r2SCAN meta-GGA gives RuIrInSn3 (R3m) a formation energy of -0.2 eV per atom.